| formula | space group | functional | V(300 K) from r2SCAN with phonon contributions [Å^3/atom] |
|---|---|---|---|
| Nb4SnB2S | P-6m2, no. 187 | r2SCAN, at 300 K with vibrations | 15.47 |